Computed values

GGA-PBEsol run on Co2Ir2Ru3 in R-3m finished: average volume per atom = 12.9 A^3/atom
r²SCAN run on AgSrBa3 in Cm finished: average volume per atom = 51.1 A^3/atom
PET-OMat-S (machine-learned potential) run on NiCr3 in Pm-3n finished: average volume per atom = 11.3 A^3/atom
HSE run on AlIn3ScN5 in R3m, +2% [1-100] uniaxial strain finished: average volume per atom = 14.3 A^3/atom